First-principles data

bismuth manganese oxide BiMn₂O₅ (Pbam), evaluated at temperature T = 600 K by r²SCAN+U -> third-order anharmonic force in classically sampled thermal configurations as a percent of the harmonic force 19, percent of heat-carrying phonon scattering due to four-phonon processes 13, coherence contribution to lattice thermal conductivity in percent 23
yttrium copper germanide Y₃Cu₄Ge₄ (Immm) by r2SCAN -> ε2 at 3 eV excluding the intraband (Drude) term 17, ε2 at 5 eV excluding the intraband (Drude) term 9.4